Calculated properties

N12 run on NbAs2 [C2/m, #12], (100) plane strained biaxially by +3%, remaining dimensions unchanged finished: lowest optical phonon at the zone centre (negative if imaginary) = 123.6 cm⁻¹
SevenNet-l3i5 (machine-learned potential) run on TiFeB2 [Amm2] finished: lowest optical phonon at the zone centre (negative if imaginary) = 204.2 cm⁻¹
HSE06 run on InCuPdHf [F-43m, #216] finished: lowest optical phonon at the zone centre (negative if imaginary) = 113.9 cm⁻¹
r2SCAN run on wurtz-stannite CdCu2SiSe4, ε_[100] = +2%, uniaxial finished: lowest optical phonon at the zone centre (negative if imaginary) = 40.33 cm⁻¹
r2SCAN run on HfN [P-62m, #189] finished: lowest optical phonon at the zone centre (negative if imaginary) = 100.4 cm⁻¹
BEEF-vdW run on Sr2SI2 [R-3m, #166] finished: lowest optical phonon at the zone centre (negative if imaginary) = 41.73 cm⁻¹
LDA run on CuCsSe [Cmcm, #63], ε_[100] = +1.2%, uniaxial finished: lowest optical phonon at the zone centre (negative if imaginary) = 20.86 cm⁻¹
r2SCAN run on TlNiCoMn [F-43m, #216], lattice parameters set to MnCoNiSn values finished: lowest optical phonon at the zone centre (negative if imaginary) = 176.2 cm⁻¹
PBEsol run on CdCa2Se2F2 [P-4m2, #115] finished: lowest optical phonon at the zone centre (negative if imaginary) = 60.29 cm⁻¹, mean electronic relative permittivity = 5.274, long-wavelength refractive index (mean over directions) = 2.296
PET-OMat-S (machine-learned potential) run on Al3InAsP3 [Amm2, #38] finished: lowest optical phonon at the zone centre (negative if imaginary) = 52.55 cm⁻¹
PET-MAD-S 1.6 (machine-learned potential) run on B2 AlRu, +0.75% (110) biaxial strain finished: lowest optical phonon at the zone centre (negative if imaginary) = 305.0 cm⁻¹
EAM (force field) run on hcp Au [P63/mmc, #194] finished: lowest optical phonon at the zone centre (negative if imaginary) = 52.61 cm⁻¹
r2SCAN run on Rh2PdAl [P4/mmm] finished: lowest optical phonon at the zone centre (negative if imaginary) = 130.7 cm⁻¹
PET-OMat-S (machine-learned potential) run on In2Mg2Ag2TeSe5 [P1, #1] finished: lowest optical phonon at the zone centre (negative if imaginary) = 27.45 cm⁻¹
r2SCAN run on SrGeNb2O8 [C2/m, #12], -1% (001) biaxial strain finished: lowest optical phonon at the zone centre (negative if imaginary) = 53.55 cm⁻¹
HSE06 run on SnMo2C [P-6m2, #187] finished: lowest optical phonon at the zone centre (negative if imaginary) = 103.3 cm⁻¹